Simulation summary

DFT (PBEsol) predicts that SiTeZr (space group No. 129) has an enthalpy of formation of -0.9 eV/atom.
r²SCAN+rVV10, from the Fermi surface gives B2C3Th3 (space group No. 10) an average Drude plasma frequency of 3.53 eV.
DFT (PBEsol) gives bcc Li (remark: doubtful) a direction-averaged CLTE at 300 K of 35.54 ppm/K. Experimentally, it has a linear thermal expansion coefficient of 46 10⁻⁶/K (293 K, recommended value).
r²SCAN+rVV10 gives ordered Ba0.5Sr0.5S2 (space group No. 125) a net magnetic moment μ of 0.0 μB per atom.
r²SCAN+rVV10 gives WRe2Se4 (space group P-1) a ρ of 9.81 g/cm^3 and a cohesive energy E_c of 5.51 eV/atom.
DFT (r2SCAN) gives As7Co7Nb6 (space group No. 146) an enthalpy of formation of -0.5 eV/atom.
DFT (r2SCAN) gives C3HfTiW (space group No. 156) (using the HfWVC3 cell parameters) a density of states within about 0.2 eV of the Fermi energy of 0.226 states/eV per atom.
hybrid DFT (HSE06) gives ordered Ba0.5Sr0.5Te0.25Se0.75 (space group No. 123) (superlattice with a 1 + 1 repeat) a calculated energy gap of 2.8 eV.
DFT (r2SCAN) predicts that Hf4N5 (space group No. 87) has an enthalpy of formation of -1.9 eV/atom.
r²SCAN+rVV10 gives HgO3V (space group No. 2) a wavenumber of the lowest optical phonon at the Γ point of 46 1/cm, a highest phonon frequency at Γ with the non-analytical term correction of 1019 1/cm and a minimum eigenvalue of the static dielectric tensor of 11.39.
DFT (PBE) gives BFTi (space group No. 63) a net magnetic moment μ of 0.0 μB per atom.
DFT (r2SCAN) gives LiPSe2 (space group No. 7) a ρ of 3.78 g/cm^3 and a cohesive energy E_c of 3.09 eV/atom.
PBEsol+DMFT at 600 K, paramagnetic predicts that CoO3Te (space group No. 148) (double counting: following, kelvin: 600) has a PM-phase electronic gap within DMFT of 2.7 eV, a largest PM-state long-lived site magnetic moment along one axis calculated with DMFT of 2.8 Bohr magnetons and a largest DMFT instantaneous local moment m_inst along the spin quantisation axis of 2.88 Bohr magnetons.
DFT (r2SCAN) gives Fe3Co3Pt2 (space group P-6m2) a highest magnetic moment on any atom of 3.08 Bohr magnetons, a saturation magnetization of 1.75 T, an absolute spin polarisation at the Fermi level of 63 % and a magnetic energy difference ΔE = E_other − E_FM (lowest-energy other order) of 45 meV per magnetic atom.
DFT (r2SCAN) predicts that ordered Na0.5Li0.5N3 (space group No. 12) has a calculated energy gap of 4.3 eV.
DFT (r2SCAN) predicts that AgAuCd2 (space group No. 225) has a ρ of 11.75 g/cm^3, a cohesive energy E_c of 2.27 eV/atom and an electronic DOS g(E_F) of 0.24 per eV per atom.